{"formula": "Sr3Ni4Sb4", "sg": "I-43m", "xc": "r2SCAN", "Ni NQCC (absolute value) [MHz]": 13.4, "max. NQR freq. (Ni) [MHz]": 6.71, "principal component of the electric field gradient at the antimony site [×10²¹ V/m²]": 0.06, "Sb quadrupolar asymmetry parameter η_Q": 0.00, "Sb NQCC (absolute value) [MHz]": 0.752, "max. NQR freq. (Sb) [MHz]": 0.226}
{"formula": "Ba3WO6", "sg": "C2/m", "case": "valence-band holes", "xc": "r2SCAN + spin-orbit coupling", "maximum power factor per unit relaxation time (PF/τ) at 300 K [×10¹⁰ W/(m K² s)]": 6.1, "maximum power factor per unit relaxation time (PF/τ) at 600 K [×10¹⁰ W/(m K² s)]": 17, "maximum power factor per unit relaxation time (PF/τ) at 900 K [×10¹⁰ W/(m K² s)]": 24}
{"formula": "P21/m MoTe2(001) on C2/m In2Si2O7(010)", "xc": "r2SCAN+rVV10", "minimum atom–atom distance between film and substrate [Å]": 2.79, "dipole potential step across the interface [eV]": -0.86}
{"formula": "Y5Ag2In", "sg": "I4/mcm", "xc": "r2SCAN", "distance to the convex hull [meV per atom]": 27, "cohesive energy [eV/atom]": 3.91, "ρ [g/cc]": 5.90}
{"formula": "HfFeAl4", "sg": "Pmma", "xc": "r2SCAN", "magnetic moment [μB/atom]": 0.00}
{"formula": "Li2SeO4·H2O (20-1) surface", "sg": "P21", "case": "2 H (out of O2H2) termination above O (out of O2H2), O, LiO, LiSe, H2O (out of O2H2), 2 O, 2 O (out of O2H2) and LiSe, from the bulk band edges", "xc": "r2SCAN", "VBM depth below vacuum [eV]": 7.62}
{"formula": "Na3Y3TeS8", "sg": "R-3m", "xc": "r2SCAN", "density of states effective mass for electrons [m₀]": 1.2, "conduction band effective density of states N_c at 300 K [cm⁻³]": 3.2e+19, "energy of the next conduction band above the lowest one [eV]": 0.61, "hole effective mass m_h* [m₀]": 1.1, "density of states effective mass of holes [m₀]": 5.3, "N_V (300 K) [cm⁻³]": 3e+20}
{"formula": "BaSmCuSe2S", "sg": "Cmcm", "xc": "r2SCAN+rVV10", "effective mass of electrons [m₀]": 0.53}